First-principles data

W<sub>5</sub>Cu [P4/mmm], using the Nb<sub>5</sub>Cu cell parameters by r2SCAN => ρ<sub>0</sub> × λ (∥ c) 13.40 10⁻¹⁶ Ω m²